Computed values

1. SrMgSn2Se4 (space group Imma), Imma order with 62% unlike pairs: r2SCAN volume 26.8 Å3/atom
2. YBiO3 (space group Pnma), holes: r²SCAN with spin–orbit coupling S at carrier concentration 1e+18 cm⁻³ and T = 600 K 650 μV K⁻¹, S at carrier concentration 1e+19 cm⁻³ and T = 600 K 452 μV K⁻¹, S at carrier concentration 1e+20 cm⁻³ and T = 600 K 260 μV K⁻¹, S at carrier concentration 1e+21 cm⁻³ and T = 600 K 107 μV K⁻¹
3. Ni5FeMn4 (space group #12): r2SCAN volume 12.3 Å3/atom
4. SrCaPtAg (space group Amm2): r2SCAN spectral width of the indefinite-permittivity range 0.00 eV, mean interband ε″ (800–2500 nm) 13